Crystal  Space group  Method  Remark  Result
SrCa5Se6  C2/m  PET-OMat-S+D3(BJ) (machine-learned potential)  -  unit cell volume (Z = 2) 627.8 Å³
HgAsP  R3m  MACE-MPA-0 (machine-learned potential)  doubtful: it relaxed to a cell whose proportions differ from the given one's by over 8%  unit cell volume (hexagonal axes, 9 atoms) 258.7 Å³; volume per atom 28.74 Å³
C1 Si1 V1 Zr1  R3m  PET-OMat-S (machine-learned potential)  -  unit cell volume (hexagonal axes, Z = 3) 166.8 Å³
Cd1 Hg1 S2  P-4m2  PET-OMat-S (machine-learned potential)  -  unit cell volume 212.4 Å³; number of formula units Z 2; volume per atom 26.55 Å³
BiAsSe3  R3m  r2SCAN+rVV10  -  unit cell volume (hexagonal axes, Z = 3) 389.4 Å³
Ba1 Hf4 Lu2 S12  C2/m  r2SCAN+rVV10  -  unit cell volume 955.7 Å³; number of formula units Z 2; volume per atom 25.15 Å³
Bi2Te3 (bismuth(III) telluride)  R-3m  PBE+D3(BJ)  -  unit cell volume (hexagonal axes) 504.9 Å³; number of formula units Z 3
Al2 Lu1 Ni1  Cmcm  r2SCAN meta-GGA  -  unit cell volume 267.8 Å³; number of formula units Z 4
Co1 Ge4 Ni2  R-3m  r2SCAN meta-GGA  -  unit cell volume (hexagonal axes, Z = 3) 299.0 Å³; volume per atom 14.24 Å³
Y3SeS2  Immm  DFT (PBEsol)  -  unit cell volume 254.8 Å³; number of atoms in the cell 12
Ga1 O4 Sc1 Zn1  R3m  DFT-LDA  -  unit cell volume (hexagonal axes) 230.2 Å³; number of formula units Z 3
LiN3 (lithium azide)  R-3m  DFT (PBEsol)  -  unit cell volume (hexagonal axes) 130.5 Å³; number of atoms in the cell 12
ordered Ge0.375Si0.625  Pm  optB86b-vdW  -  unit cell volume (8 atoms) 169.9 Å³
Au1 Co4 Ru4  I4/mmm  DFT (PBEsol)  -  unit cell volume 222.2 Å³; number of atoms in the cell 18; volume per atom 12.35 Å³
Bi1 Ga2 Lu1 O6  P4/mmm  MACE-MPA-0 (machine-learned potential)  -  unit cell volume 114.7 Å³; number of formula units Z 1
Ag1 Bi1 F6 Tl2  C2/m  r2SCAN meta-GGA  -  unit cell volume (20 atoms) 377.4 Å³; volume per atom 18.87 Å³
Zr2TiRu3Sb3  I-4m2  r2SCAN meta-GGA  -  unit cell volume (18 atoms) 366.8 Å³
Eu1 N7 Si4 Yb1  P63mc  r2SCAN meta-GGA  -  unit cell volume 302.4 Å³; number of atoms in the cell 26
Al3 Ga2 Ta1  P-4m2  HSE06 hybrid DFT  -  unit cell volume (6 atoms) 101.3 Å³
Al1 Ba4 Zn2  R-3m  r2SCAN meta-GGA  -  unit cell volume (hexagonal axes) 827.5 Å³; number of atoms in the cell 21; volume per atom 39.40 Å³
Ga2 O5 Zn2  R3m  r2SCAN meta-GGA  -  unit cell volume (hexagonal axes, 27 atoms) 294.0 Å³
Cs1 I3 Ra1  Pnma  DFT (PBE)  -  unit cell volume 1192 Å³; number of atoms in the cell 20
Al1 Bi1 Br1 S4 Sb1  Cm  HSE06+D3(BJ)  -  unit cell volume (16 atoms) 351.9 Å³
HfSi3C4  P3m1  MACE-MPA-0 (machine-learned potential)  -  unit cell volume 95.98 Å³; number of atoms in the cell 8
clinopyroxene SrMnGe2O6  -  r2SCAN+U  -  unit cell volume 523.6 Å³; number of atoms in the cell 40
In2 P2 Sr1  P63/mmc  r2SCAN+rVV10  -  unit cell volume 260.6 Å³; number of formula units Z 2
Cu4 Ga4 Sr1  I4/m  r2SCAN meta-GGA  -  unit cell volume 316.6 Å³; number of atoms in the cell 18
Cu4 Mg1 Sc3  R-3m  r2SCAN meta-GGA  -  unit cell volume (hexagonal axes) 396.0 Å³; number of atoms in the cell 24
Na2Ag2CdBr6  C2/m  r2SCAN+rVV10  -  unit cell volume 574.6 Å³; number of formula units Z 2
MgZrIrAl  F-43m  DFT (PBEsol)  -  unit cell volume (16 atoms) 261.1 Å³
Nb1 Pt1  Amm2  r2SCAN meta-GGA  -  unit cell volume (Z = 6) 199.1 Å³; volume per atom 16.59 Å³
InGaN2  P3m1  GFN1-xTB (tight binding)  -  unit cell volume (8 atoms) 119.7 Å³